DFT results

We ran HISS on the Ir-Co compound Ir4Co in R-3m and found that its magnetic moment is 2.17 μB per formula unit.

We ran optB86b-vdW on WV3S6Te2 in P3m1 (remark: another spin order may be lower) and found that its total magnetic moment per formula unit is 2.41 μB.

We ran r2SCAN on MgBe2H6 in C2 and found that its total magnetic moment per formula unit is 0.00 μ_B.

When the barium cobalt iron oxide BaCoFe3O7 in P1 is calculated with r2SCAN+U, the total magnetic moment is 0.00 μB/formula unit.

When Zr(SO4)2 in Pnma is calculated with r2SCAN, the magnetic moment is 0.00 μB per formula unit.

We ran PBE+U on the sodium iron indium fluoride Na2FeInF7 in Imma and found that its magnetic moment per formula unit is 0.00 μB.

When the strontium cobalt arsenide SrCo2As4 in Fddd is calculated with PBE (remark: another spin order may be lower), the total magnetic moment per formula unit is 0.95 μB.

We ran PBEsol on cubic Heusler Mn3Ga (remark: not the ground state) and found that its total magnetic moment is 2.95 μB per formula unit.